With PET-OMat-S (machine-learned potential), we obtain for C5CrSi2Ti2 (space group P3m1) a bulk modulus B of 171 GPa. Calculations on Ge2SbSe3 (space group P2_1/m) with r²SCAN+rVV10 yield a bulk modulus B of 25 GPa. Calculations on Nb2S7Sb2 (space group Imm2) with r²SCAN+rVV10 yield a bulk modulus B of 25 GPa. With r²SCAN, we obtain for CaN18Si17Ti36 (space group P-6m2) a bulk modulus B of 184 GPa. Calculations on SSnTe (space group P2_1/c) with r²SCAN+rVV10 yield a bulk modulus B of 14 GPa. With r²SCAN+rVV10, we obtain for AuBi2Sm (space group P4/nmm) a bulk modulus B of 72 GPa. Calculations on Bi2GaO5 (space group C2/c) with r²SCAN yield a bulk modulus B of 87 GPa. With r²SCAN+U, we obtain for hetaerolite (Mn2O4Zn) a bulk modulus B of 157 GPa. When Mn2O4Zn (I41/amd) is measured, the bulk modulus is 197 GPa. With r²SCAN, we obtain for Co2RhTi3 (space group P4/mmm) a bulk modulus B of 177 GPa. With r²SCAN, we obtain for Ca2FeIrO6 (space group P21/c) a bulk modulus B of 172 GPa. With r²SCAN+rVV10, we obtain for F6InRu (space group C2/m) a bulk modulus B of 54 GPa. With r²SCAN, we obtain for Cu2Mg3Pd (space group P-3m1) a bulk modulus B of 85 GPa.